Simulation summary

formula  symmetry  case  theory  remark  result
Ba2Ge  Pnma  C on Ge's site  r2SCAN with HSE06 band edges  further charges may be stable  unpaired electron count at charge +2 2; unpaired electron count at charge +1 1
defect chalcopyrite ZnGa2Se4  -  Zn vacancy (VZn)  r2SCAN with HSE06 band edges  -  unpaired electron count at charge -1 1; unpaired electron count at charge -2 0.00
γ-BiB3O6  P21/c  N on the O site (NO), 4e site (0.15, 0.63, 0.62)  r2SCAN with HSE06 band edges  -  unpaired electron count at charge +2 1; unpaired electron count at charge +1 0.00; unpaired electron count at charge 0 1; unpaired electron count at charge -1 0.00
SrMgGe  Pnma  V on Mg's site  r2SCAN with HSE06 band edges  -  unpaired electron count at charge +1 2; unpaired electron count at charge 0 3; unpaired electron count at charge -1 4
alpha-Li3AlF6  -  native F interstitial (F_i)  r2SCAN with HSE06 band edges  -  unpaired electron count at charge +1 0.00; unpaired electron count at charge 0 1; unpaired electron count at charge -1 0.00
cubic ordered Mg0.75Zn0.25Te  P-43m  native Mg interstitial (Mg_i)  r2SCAN+rVV10 with HSE06 band edges  -  unpaired electron count at charge +2 0.00; unpaired electron count at charge +1 1; unpaired electron count at charge 0 0.00
hexagonal SrAs  P-62m  S on the As site (SAs), 4h position, fractional coordinates 1/3, 2/3, 0.21  r2SCAN+rVV10 with HSE06 band edges  further charges may be stable  unpaired electron count at charge 0 1; unpaired electron count at charge -1 0.00
BiCoSe  P213  Co vacancy  r2SCAN with HSE06 band edges  further charges may be stable  unpaired electron count at charge -1 2
3R-MoS2  R3m  Mo vacancy  r2SCAN+rVV10 with HSE06 band edges  -  unpaired electron count at charge 0 0.00; unpaired electron count at charge -1 1; unpaired electron count at charge -2 0.00
triclinic Ba8Al10O5(BO3)12  P-1  Mg on the Al site (MgAl), 2i position, fractional coordinates 0.4, 0.37, 0.19  r2SCAN with HSE06 band edges  further charges may be stable  unpaired electron count at charge 0 1; unpaired electron count at charge -1 0.00
triclinic Mg2B2O5  P-1  N on the O site (NO), 2i position, fractional coordinates 0.06, 0.86, 0.3  r2SCAN with HSE06 band edges  -  unpaired electron count at charge 0 1; unpaired electron count at charge -1 0.00
CuAlSeS  I212121  S vacancy  r2SCAN with HSE06 band edges  -  unpaired electron count at charge +2 0.00; unpaired electron count at charge 0 0.00; unpaired electron count at charge -1 1; unpaired electron count at charge -2 0.00
InF3  R-3c  interstitial F  r2SCAN with HSE06 band edges  -  unpaired electron count at charge 0 1; unpaired electron count at charge -1 0.00
triclinic SrWON2  P1  C on the O site (CO), 1a (0.25, 0.75, 0.27)  r2SCAN with HSE06 band edges  -  unpaired electron count at charge +4 0.00; unpaired electron count at charge +3 1; unpaired electron count at charge -2 0.00
BaLu2O4  Pnma  Zr on Lu's site, site 4c at 0.08 0.25 0.89  r2SCAN with HSE06 band edges  further charges may be stable  unpaired electron count at charge +1 0.00; unpaired electron count at charge 0 1
triclinic AlVO4  P-1  Mo on the vanadium site (Mo_V), 2i position, fractional coordinates 0.48, 0.2, 0.38  r2SCAN with HSE06 band edges  further charges may be stable  unpaired electron count at charge +1 0.00; unpaired electron count at charge 0 1
rhombohedral BaMg3(CO3)4  R32  Ba-on-Mg antisite (BaMg)  r2SCAN with HSE06 band edges  further charges may be stable  unpaired electron count at charge +1 1; unpaired electron count at charge 0 0.00
monoclinic Ag2PO3F  C2/c  C on the O site (CO), Wyckoff site 8f, x = 0.18, y = 0.34, z = 0.32  r2SCAN with HSE06 band edges  -  unpaired electron count at charge +1 1; unpaired electron count at charge -1 1; unpaired electron count at charge -2 0.00
titanite-type CaGe2O5  C2/c  F on the O site (FO), 4e site (0, 0.07, 0.25)  r2SCAN with HSE06 band edges  -  unpaired electron count at charge +1 0.00; unpaired electron count at charge 0 1; unpaired electron count at charge -1 0.00
SiSeS  C2/m  F on S's site  r2SCAN+rVV10 with HSE06 band edges  -  unpaired electron count at charge +1 0.00; unpaired electron count at charge 0 1; unpaired electron count at charge -1 0.00
cubic Zn4P6ON12  I-43m  C on the N site (CN)  r2SCAN with HSE06 band edges  -  unpaired electron count at charge +1 0.00; unpaired electron count at charge 0 1; unpaired electron count at charge -1 0.00
rhombohedral ordered Ga0.5Al0.5P  R3m  O on the P site (OP), 3a (0, 0, 0.12)  r2SCAN with HSE06 band edges  -  unpaired electron count at charge +1 0.00; unpaired electron count at charge 0 1; unpaired electron count at charge -1 0.00
trigonal BaMg2Bi2  P-3m1  O on the Bi site (OBi)  r2SCAN+rVV10 with HSE06 band edges  -  unpaired electron count at charge +1 0.00; unpaired electron count at charge 0 1; unpaired electron count at charge -1 0.00
Li2TaNbO6  R3  Ti on Nb's site  r2SCAN with HSE06 band edges  -  unpaired electron count at charge +3 0.00; unpaired electron count at charge +2 1; unpaired electron count at charge +1 0.00; unpaired electron count at charge -1 0.00
tetragonal Cu2MgTiS4  I-42m  Ti-on-Mg antisite (TiMg)  r2SCAN with HSE06 band edges  -  unpaired electron count at charge +2 0.00; unpaired electron count at charge +1 1; unpaired electron count at charge 0 2; unpaired electron count at charge -1 3
rhombohedral MgSnO3  R3c  Mg vacancy (VMg)  r2SCAN with HSE06 band edges  -  unpaired electron count at charge -1 1; unpaired electron count at charge -2 0.00
tetragonal Mg2ZnN2  I4/mmm  N vacancy (VN)  r2SCAN with HSE06 band edges  further charges may be stable  unpaired electron count at charge +2 1; unpaired electron count at charge +1 0.00
wurtzite BeSe  P63mc  Be vacancy  r2SCAN with HSE06 band edges  further charges may be stable  unpaired electron count at charge -1 1; unpaired electron count at charge -2 0.00
β-Ge3N4  -  S on the N site (SN), Wyckoff position 6h (0.33, 0.3, 0.25)  r2SCAN with HSE06 band edges  further charges may be stable  unpaired electron count at charge +1 0.00; unpaired electron count at charge 0 1
tetragonal AgZn2AlSe4  I-42m  In on the Zn site (InZn)  r2SCAN with HSE06 band edges  further charges may be stable  unpaired electron count at charge +1 0.00; unpaired electron count at charge 0 1
orthorhombic ZnInGaO4  Cmcm  Zn vacancy (VZn)  r2SCAN with HSE06 band edges  -  unpaired electron count at charge +2 2; unpaired electron count at charge 0 2; unpaired electron count at charge -1 1; unpaired electron count at charge -2 0.00
trigonal BaPdTeO6  P312  K on the Ba site (KBa)  r2SCAN with HSE06 band edges  further charges may be stable  unpaired electron count at charge 0 1; unpaired electron count at charge -1 0.00